Computed values

Within PBEsol, CaCdPb in P-62m, hexagonal is found to have a volume of the conventional unit cell of 240.5 Å³, a number of formula units Z of 3 and a volume per atom of 26.72 Å³.

Within r²SCAN+rVV10, ZnGeN2 in R3m, rhombohedral is found to have a volume of the conventional unit cell (hexagonal axes, 12 atoms) of 138.9 Å³.

Within r2SCAN, Pd2Pt6Cu in P-6m2, hexagonal is found to have a volume of the conventional unit cell of 135.2 Å³ and a number of atoms in the cell of 9.

ZrMo2O8 in P-3m1, trigonal was studied in rVV10, where its volume of the conventional unit cell (Z = 1) equals 176.0 Å³.

Within r²SCAN+rVV10, AlB2-type ScB2 in P6/mmm is found to have a volume of the conventional unit cell (Z = 1) of 30.19 Å³.

Pd3Co2In2 in C2/m, monoclinic was studied in PBEsol, where its volume of the conventional unit cell (Z = 2) equals 208.3 Å³ and its volume per atom equals 14.88 Å³.

Ni2CrRuO6 in R-3, rhombohedral was studied in r²SCAN+U, where its volume of the conventional unit cell (hexagonal axes, 30 atoms) equals 304.2 Å³.

TiSi2O6 in C222 was studied in MACE-MPA-0 (machine-learned potential), where its volume of the conventional unit cell equals 286.7 Å³, its number of formula units Z equals 2 and its volume per atom equals 15.93 Å³.